Simulation summary

compound  symmetry  functional  remark  result
GeHf3O8  C2/m  PET-MAD-S 1.6+D3(BJ) (machine-learned potential)  -  volume of the unit cell (24 atoms) 278.6 Å³
GeSe2SnTe2  P1  PBEsol  -  unit cell volume 189.4 Å³; number of formula units Z 1; volume per atom 31.57 Å³
Bi2FeO6  Pnnm  r2SCAN  -  volume of the unit cell (18 atoms) 258.4 Å³
Ca3Cr2O7  I4/mmm  CHGNet 0.3.0 (machine-learned potential)  not the ground state  unit cell volume (24 atoms) 282.1 Å³
CdEu3O  Pm-3m  r2SCAN  -  unit-cell volume (5 atoms) 128.2 Å³; volume per atom 25.63 Å³
Al2Mg  Fmmm  PET-OMat-S (machine-learned potential)  -  unit cell volume 218.2 Å³; number of formula units Z 4
BaS3V  P2_1/c  r2SCAN  -  volume of the unit cell 484.2 Å³; number of atoms in the cell 20
Li4SrS2Br2  P4/mmm  SevenNet-0+D3(BJ) (machine-learned potential)  -  conventional cell volume 199.6 Å³; number of formula units Z 1
Ag2Pt4S5Se  Cm  PET-OMat-S+D3(BJ) (machine-learned potential)  -  cell volume V 437.5 Å³; number of formula units Z 2
Ag2AuIn2Ni  P3m1  SevenNet-0 (machine-learned potential)  -  unit cell volume (6 atoms) 108.8 Å³; volume per atom 18.13 Å³
CuAuBi2Te6  Cm  CHGNet 0.3.0 (machine-learned potential)  doubtful: it relaxed to a cell whose proportions differ from the given one's by over 8%  unit cell volume (20 atoms) 652.1 Å³
AuIn2Ni2  P4/mbm  r2SCAN  -  unit cell volume (10 atoms) 160.0 Å³; volume per atom 16.00 Å³